When α-CaCr2O4 is calculated with HSE06, the computed smallest direct band-gap energy Eg,dir is 4.78 eV. When tetragonal KNaNdNbO5 (P4/nmm) is calculated with HSE06 (remark: 4f levels left out), the computed smallest direct band-gap energy Eg,dir is 4.87 eV.